Q: What does PET-MAD-S 1.6 (machine-learned potential) give for LaYNi$_2$Se$_6$ [No. 123]?
A: The unit cell volume is 208.7 Å³, the number of atoms in the cell is 10 and the volume per atom is 20.87 Å³.

Q: What does HSE06 give for Cu$_3$Co$_4$Ge$_2$ [No. 164] (remark: doubtful)?
A: The conventional cell volume (Z = 1) is 116.7 Å³ and the volume per atom is 12.96 Å³.

Q: What does r2SCAN give for NaAlC [No. 194]?
A: The volume of the conventional unit cell (6 atoms) is 90.60 Å³.

Task: estimate the LDA result for GaCdInO4 [R3m].
Answer: volume of the unit cell (hexagonal axes, 21 atoms) 260.9 Å³ and volume per atom 12.42 Å³